Calculated properties

Calculations on MoSeI (F-43m) with HSE06 hybrid DFT yield a calculated band gap of 1.72 eV.
With evGW0@PBEsol, we obtain for triclinic CaAsP2 (P-1) a calculated band gap of 1.06 eV.